First-principles data

Crystal  Symmetry  Theory  Remark  Result
EuNiSi2  #63  HSE06  not the ground state  magnetic moment per formula unit 6.97 μB
lutetium nickel borocarbide  #139  PBE0  -  net magnetic moment 0.00 μB/formula unit
Fe2Au5Si  #55  optB88-vdW  not the ground state  magnetic moment 5.81 μB per formula unit
Pb2RuNbO6  #123  PBEsol  another spin order may be lower  net magnetisation 0.97 μB per formula unit
Er2RhPd  #123  r²SCAN  4f moments left out  total magnetic moment 0.00 μB/formula unit
PrCoSi  #129  r²SCAN  4f moments left out  total magnetic moment 0.38 μB/formula unit
Cu2Br3Cl  #6  HSE06+D3(BJ)  another spin order may be lower  total magnetic moment per formula unit 2.00 μB
Fe2PdAl2B2  #65  PBEsol  other calculations of this phase find no net moment  total spin moment 1.95 μB per formula unit
BaV6O11  #194  r²SCAN  -  net magnetisation 10.00 μB per formula unit
ZrCu  #129  r²SCAN  -  total spin moment 0.00 μB per formula unit
gallium nitride  #156  HSE06  -  magnetic moment per formula unit 0.00 μB
AgMnSi  #129  PBEsol  another spin order may be lower  total magnetic moment per formula unit 1.97 μB
K2HfSe3  C2/m  r²SCAN+rVV10  -  net magnetic moment 0.00 μB per formula unit
SrCaZn2O4  #11  r²SCAN  -  net magnetic moment 0.00 μB per formula unit
LuFe2P2  #139  r²SCAN  -  magnetic moment per formula unit 0.00 μB
Mn8Pt7Be  #139  r²SCAN  -  net magnetic moment 0.00 μB/formula unit
Li9MgCo2O3  P-3m1  vdW-DF2  another spin order may be lower  magnetic moment per formula unit 3.06 μB
lithium magnesium germanate  #14  r²SCAN  -  magnetic moment 0.00 μB per formula unit
MnSbF8  #12  r²SCAN+U+rVV10  the magnetic order is undecided  magnetic moment per formula unit 4.0 μB
MnRhSi  Pnma  r²SCAN  -  magnetic moment per formula unit 3.83 μB
SrNi2O4  #11  r²SCAN+U  -  net moment 2.00 μB/formula unit
CdInAsS  #160  r²SCAN  -  total spin moment per formula unit 0.00 μB
Li2PbNiO4  #74  r²SCAN+U  -  magnetic moment per formula unit 0.00 μB
RhSn4  #59  PBE  -  magnetic moment 0.00 μB per formula unit
Cd3Te2Se  #9  r²SCAN+rVV10  -  net magnetisation 0.00 μB per formula unit
Sr2CoFeF9  P21  r²SCAN  another spin order may be lower  magnetic moment per formula unit 2.00 μB
Ti2P3  #194  r²SCAN  -  magnetic moment per formula unit 0.00 μB
ZnNiSnO(PO4)2  #62  r²SCAN+U  -  magnetic moment per formula unit 2.00 μB
LiNiOF  P4/nmm  r²SCAN+U  -  total magnetic moment per formula unit 0.00 μB
BaSbO2Cl  Cmcm  optB86b-vdW  -  net magnetisation 0.00 μB per formula unit
LiMg3S2Br3  #156  r²SCAN+rVV10  -  magnetic moment 0.00 μB per formula unit
Cu2Be3S4  P-43m  PBE  -  net moment 0.00 μB/formula unit